Calculated properties

(0001) MgNiO3 surface (R-3, rhombohedral), 18.0 Å film by PET-OMAD-S (machine-learned potential) => surface energy 0.88 J/m2